DFT results

Q: What does rev-vdW-DF2 give for La3LuCo4Si4 [I4mm] (remark: doubtful: it includes the strain energy of another functional's geometry)?
A: The mixing enthalpy with respect to P4/nmm LaCoSi and P4/nmm LuCoSi is 19.13 meV/atom.